Simulation summary

r2SCANh gives Cd$_2$AlPN$_4$ [I$\bar{4}$2m] a cell volume V (16 atoms) of 190.4 Å³.
r2SCAN+rVV10 predicts that Ni3Ga [Pm-3m] has a unit cell volume of 43.87 Å³ and a number of formula units Z of 1.